* Ag3AuTe2Y4 (space group Imm2): DFT-PBEsol cell volume (20 atoms) 511.4 Å³, volume per atom 25.57 Å³
* AsFO4Ti (space group C2/m): DFT-PBEsol cell volume (28 atoms) 386.2 Å³
* Ni5Al (space group Pmmn): MEAM (force field) (remark: doubtful: it relaxed to a cell whose proportions differ from the given one's by over 8%) cell volume (Z = 2) 134.9 Å³
* Mn3Mo (space group Immm): DFT-r2SCAN (remark: doubtful) cell volume (8 atoms) 115.0 Å³, volume per atom 14.37 Å³